SrScS2 (space group Imma), C2/m order
functional: DFT (PBEsol)
K_0: 76 GPa

ZrPd₂Au (space group I4/mmm), at 5 gigapascals
functional: PET-OMat-S (machine-learned potential)
lowest zone-center optical phonon frequency (negative if imaginary): 121.4 cm⁻¹

V2Ni2Rh (space group C2/m)
functional: r2SCAN meta-GGA
total magnetic moment per atom: 0.00 μB per atom

Sc₃SbS (space group C2/c)
functional: r2SCAN meta-GGA
calculated E_g (with SOC): 0.00 eV

ordered Ge₀.₃₁₂₅Si₀.₆₈₇₅ (space group P1)
functional: r2SCAN with spin–orbit coupling
remark: The undoped crystal's own electrons and holes change the coefficient by 10 μV/K or more up to 10¹⁹ per cm³ at 900 K, and the second set's often at heavier doping and lower temperature too. Those values hang on the gap, and on giving electrons and holes the same relaxation time. r2SCAN usually makes a gap too narrow. HSE06 gives these bands a gap of 1.03 eV
intrinsic carrier conc. (T = 600 K): 6.6e+16 per cm³
intrinsic carrier conc. (T = 900 K): 1.4e+18 per cm³

Ca6N3ClF2 (space group P-3m1)
functional: r2SCAN meta-GGA
modulus of elasticity in shear: 46 GPa
Young's modulus: 113 GPa

LaScNi₄Ga₂ (space group P-6m2)
functional: r2SCAN meta-GGA
enthalpy of formation: -0.51 eV atom⁻¹

cristobalite-type boron phosphate, at 4 gigapascals
functional: DFT (PBEsol)
c33: 180.3 GPa
c44: 70.99 GPa
polycrystalline Poisson's ratio ν (Hill average): 0.158
polycrystalline longitudinal sound velocity: 7.221 km/s
v_t (polycrystal): 4.601 km/s
Debye temperature from elastic constants: 699.3 K

SrBiCuTe₃ (space group P2₁/m)
functional: r2SCAN+rVV10
enthalpy of formation: -0.76 eV atom⁻¹

cubic strontium titanate (100)/cubic yttrium nitride (100) heterointerface
functional: r2SCAN+rVV10 with HSE06 band edges
valence band offset of SrTiO₃ with respect to YN: -1.66 eV
conduction band offset of SrTiO₃ with respect to YN: 0.61 eV

Bi₂ZnSe₄ (space group C2/m)
functional: r2SCAN+rVV10
C11: 57.1 GPa
C12: 19.7 GPa
C13: 29.1 GPa
C22: 69.0 GPa
C23: 25.8 GPa
C33: 52.9 GPa

AgNiGaF₆ (space group P-31c)
functional: r2SCAN+U
Pugh's ratio B/G: 3.17
longitudinal elastic wave velocity (v_l): 4.20 km/s
shear wave velocity: 1.98 km/s
average sound velocity: 2.23 km/s
Debye temp.: 278 K
κ_min: 0.80 W/(m K)

AuInGeSe₃ (space group Cmcm)
functional: r2SCAN meta-GGA
modulus of the germanium nuclear quadrupole coupling e²Qq/h: 51.3 MHz
maximum germanium nuclear quadrupole resonance (NQR) frequency: 8.47 MHz

MgPd3As2 (space group C2/m)
functional: r2SCAN meta-GGA
palladium 4d density of states at the Fermi energy per eV per palladium atom: 0.26
arsenic 4s density of states at the Fermi energy per eV per arsenic atom: 0.050
arsenic 4p density of states at the Fermi energy per eV per arsenic atom: 0.40

Ba₂AgSi₃ (space group Fddd), C_Si, Wyckoff position 16f (0.12, 0.47, 0.12), at the chemical potential limit most favorable to the defect
functional: r2SCAN with HSE06 band edges
defect formation energy at mid-gap: 1.98 eV

melt-quenched amorphous O₆₆.₆₇Ti₃₃.₃₃, Bi_Ti, ⟨…⟩ over sites
functional: HSE06 hybrid DFT
remark: this method failed its lab check; a learned potential made the glass
(0/+) CTL above the VBM: 2.26 eV
(0/+) CTL below the CBM: 1.98 eV
(-/0) CTL above the VBM: 1.52 eV
(-/0) CTL below the CBM: 2.72 eV
(-/+) CTL above the VBM: 1.89 eV
(-/+) CTL below the CBM: 2.35 eV